Computed values

According to GGA-PBEsol, Pb3CdS4 (R-3m) has a unit cell volume (hexagonal axes, Z = 3) of 577.6 Å³ and a volume per atom of 24.07 Å³.

According to PET-OMat-S (machine-learned potential), Lu2Si2O7 (C2/m) has a unit cell volume (22 atoms) of 279.2 Å³.

According to MACE-MPA-0 (machine-learned potential), tetragonal Sr3Ru2O7 has a volume of the unit cell of 324.0 Å³ and a number of atoms in the cell of 24.

At the HSE level, In2Ga3As5 (I-4m2) shows a unit-cell volume of 501.7 Å³ and a number of formula units Z of 2.

According to LDA, V2BeC2 (P63/mmc) has a conventional cell volume of 80.30 Å³ and a number of formula units Z of 2.

At the r²SCAN level, Y3Si2 (P4/mbm) shows a volume of the unit cell (10 atoms) of 238.6 Å³.

According to r²SCAN, Mn2B2H (I41/amd) has a cell volume (20 atoms) of 144.0 Å³.

According to PET-OMat-S (machine-learned potential), SnGeSi (C2/m) has a conventional cell volume of 314.9 Å³ and a number of atoms in the cell of 12.

According to SevenNet-0 (machine-learned potential), SrAl4O7 (C2/c) has a unit cell volume (48 atoms) of 647.5 Å³ and a volume per atom of 13.49 Å³.

At the rigid-ion Morse (force field) level, ilmenite MgSnO3 shows a unit cell volume (hexagonal axes, 30 atoms) of 343.6 Å³.

According to vdW-DF-C09, ZnCuO2 (P4/mmm) has a unit-cell volume (Z = 1) of 37.61 Å³.

At the SevenNet-0 (machine-learned potential) level, HfCoB (P-62m) shows a volume of the unit cell (Z = 3) of 106.3 Å³.

According to r2SCAN+rVV10, GeTe (Pnma) has a conventional cell volume of 226.7 Å³ and a number of atoms in the cell of 8.

According to r²SCAN, LaAgBiSb3O11 (P23) has a volume of the unit cell (Z = 4) of 880.6 Å³ and a volume per atom of 12.95 Å³.

According to r2SCAN+rVV10, C2H14F4O5SZr (P-1) has a unit-cell volume (54 atoms) of 493.0 Å³ and a volume per atom of 9.130 Å³.

At the HSE level, defect chalcopyrite MnGa2S4 shows a cell volume V (Z = 2) of 312.2 Å³ and a volume per atom of 22.30 Å³.

At the r2SCAN+rVV10 level, InSbS3 (C2/m) shows a unit cell volume of 487.4 Å³ and a number of formula units Z of 4.

According to optB86b-vdW, MgAg3B (P63/mmc) has a unit-cell volume of 155.8 Å³ and a number of atoms in the cell of 10.

At the PET-OMAD-S (machine-learned potential) level, CaLaPdCu (F-43m) shows a volume of the unit cell (Z = 4) of 358.4 Å³ and a volume per atom of 22.40 Å³.

According to GGA-PBEsol, CuGaC4N4 (P-43m) has a volume of the unit cell (10 atoms) of 194.5 Å³.

According to SevenNet-0 (machine-learned potential), CsTmS2 (R-3m) has a cell volume V (hexagonal axes) of 344.8 Å³ and a number of formula units Z of 3.

According to r²SCAN, BaNiPtIn2 (P4/nmm) has a unit-cell volume of 234.6 Å³ and a number of atoms in the cell of 10.

According to r²SCAN, MgCoSi (P4/nmm) has a cell volume V (Z = 2) of 86.70 Å³.

At the WC level, MgAlSi (P4/nmm) shows a cell volume V of 108.4 Å³ and a number of formula units Z of 2.

At the MACE-MPA-0 (machine-learned potential) level, greenockite (CdS) shows a volume of the conventional unit cell of 105.3 Å³, a number of atoms in the cell of 4 and a volume per atom of 26.32 Å³.

According to r²SCAN, TaVN2 (Pmn21) has a cell volume V of 94.96 Å³, a number of formula units Z of 2 and a volume per atom of 11.87 Å³.

According to r2SCAN+rVV10, LaCO (C2/m) has a volume of the unit cell (Z = 4) of 204.1 Å³ and a volume per atom of 17.01 Å³.

According to PET-MAD-S 1.6 (machine-learned potential), PtCoOSe (R3m) has a conventional cell volume (hexagonal axes, Z = 3) of 163.6 Å³.

According to GGA-PBEsol, LiLuC (F-43m) has a unit cell volume (Z = 4) of 164.9 Å³.

At the MACE-MPA-0 (machine-learned potential) level, HfPdAuGa (F-43m) shows a cell volume of 277.1 Å³ and a number of atoms in the cell of 16.

At the GFN1-xTB (tight binding) level, ordered Ge0.25Si0.75 (P-4m2) shows a cell volume V (4 atoms) of 90.21 Å³.

At the HSE level, CsTl2F3 (P-3m1) shows a cell volume V (6 atoms) of 146.0 Å³.